DFT results

HSE06 run on AsGa₂In₂P₃ [P4̄m2, no. 115] finished: calculated band gap = 1.46 eV
PBEsol run on NaAcPb2S4 [I4/mmm] finished: calculated band gap = 0.77 eV